1. Al2TeS4 (space group I4/m): r2SCAN unit cell volume 335.2 Å³, number of formula units Z 2